Calculated properties

crystal	symmetry	method	per-atom electron population of the occupied Ti(3d) states	mean energy of the filled titanium 3d states measured from the Fermi level [eV]	per-atom electron population of the occupied Cr(3d) states	mean energy of the filled chromium 3d states measured from the Fermi level [eV]	per-atom electron population of the occupied Ni(3d) states	mean energy of the filled nickel 3d states measured from the Fermi level [eV]
Al2CrIr2NiTi2	P-4m2	DFT (r2SCAN)	2.9	-2.81	5.2	-2.32	8.9	-2.47